Computed values

Compound; Symmetry; Case; Functional; Remark; Result
erbium copper antimonide (ErCuSb₂); P4/nmm, no. 129; -; DFT-r2SCAN; -; "wavelength (dip in reflectance) 480 nm; reflectance (dip in reflectance) 47 %"
intermetallic FeCo₂; Fmmm, no. 69; -; DFT-r2SCAN; -; "largest atomic moment 2.86 μB; magnetisation 2.27 T; size of the spin polarisation at Fermi level 66 %; lead of parallel spins over the best other order 104 meV per magnetic atom"
AlGaP (81.25% Al)/InGaP (68.75% In) heterojunction (substrate: AlAs₀.₃₇₅P₀.₆₂₅(001)); -; -; HSE06+SOC; -; "electron barrier from the first layer into the second 0.208 eV; hole barrier from the first layer into the second -0.581 eV; computed first layer's gap 2.085 eV; computed second layer's gap 1.712 eV"
intermetallic Nb₂Sn; I4/mmm, no. 139; -; RPA@r²SCAN; -; formation energy -0.25 eV per atom
K2Ba3Cu2Sb2S10; C2/m; electrons; HSE06+SOC; -; "Seebeck coefficient at 900 K (doping 1e+18 per cm³) -680 μV/K; Seebeck coefficient at 900 K (doping 1e+19 per cm³) -482 μV/K; Seebeck coefficient at 900 K (doping 1e+20 per cm³) -286 μV/K; Seebeck coefficient at 900 K (doping 1e+21 per cm³) -107 μV/K"
mercury zinc oxide (Hg₂ZnO₃); Pc, no. 7; -; r²SCAN+rVV10; -; formation energy -0.83 eV per atom
lanthanum aluminum germanide (LaAlGe₂); Cmcm, no. 63; -; DFT-r2SCAN; -; "states at the Fermi level per eV per atom of its element (La 5d) 0.42; states at the Fermi level per eV per atom of its element (La 4f) 0.13; states at the Fermi level per eV per atom of its element (Al 3p) 0.17; states at the Fermi level per eV per atom of its element (Ge 4s) 0.054; states at the Fermi level per eV per atom of its element (Ge 4p) 0.24"
thallium calcium iodide (TlCa₃I₈); R-3m, no. 166; -; r²SCAN+rVV10; -; "interband ε2 (0.5 eV) 0.00; interband ε2 (0.75 eV) 0.00; interband ε2 (1 eV) 0.08; interband ε2 (1.25 eV) 0.71; interband ε2 (1.5 eV) 1.5; interband ε2 (2 eV) 1.4"
Mg3TeO6; R-3; Sb on Te's site, site 3a at 0 0 0; r²SCAN with HSE06 band edges; further charges may be stable; "unpaired electrons (charge 0) 1; unpaired electrons (charge -1) 0.00"
niobium nickel germanide (Nb₄NiGe); P4/mcc, no. 124; -; DFT-r2SCAN; -; "quadrupole coupling size (Ni) 21.3 MHz; highest NQR line (Ni) 10.6 MHz; field gradient Vzz (Ge) 11.2 ×10²¹ V/m²; field gradient's asymmetry (Ge) 0.00; quadrupole coupling size (Ge) 53.0 MHz; highest NQR line (Ge) 8.84 MHz"
RbNaTeBr₆; P312, no. 149; -; r²SCAN shifted to the HSE06 gap+SOC; -; "refractive index at 589 nm (across c) 2.24; refractive index at 589 nm (along c) 2.23"
AgInI4; I-4; -; PBEsol+D3; without LO-TO splitting; highest zone-center phonon 183 cm⁻¹
calcium scandium platinum arsenide (Ca₂ScPt₇As₃); I-4m2, no. 119; -; DFT-r2SCAN; -; "density 11.99 g/cm³; energy above competing phases -16 meV/atom; cohesive energy 5.36 eV/atom; states at Fermi level 0.30 per eV per atom"
Y2NiRu3; R-3m; -; DFT-r2SCAN; -; "shear modulus 51.4 GPa; Young's modulus 140 GPa; Poisson ratio 0.36; density 8.79 g/cm³; hydrostatic bulk modulus 165 GPa; universal anisotropy index 0.53"
Ca2In2O5; Ima2; -; DFT-r2SCAN; -; "electron density of states mass 0.36 m_e; effective density of conduction states at 300 K 5.4e+18 per cm³; distance to the next conduction band 2.95 eV; hole mass 0.89 m_e; hole density of states mass 2.3 m_e; effective density of valence states at 300 K 8.9e+19 per cm³"
barium platinum oxide (Ba₃Pt₂O₇); Cc, no. 9; -; DFT-r2SCAN; -; bulk modulus 81 GPa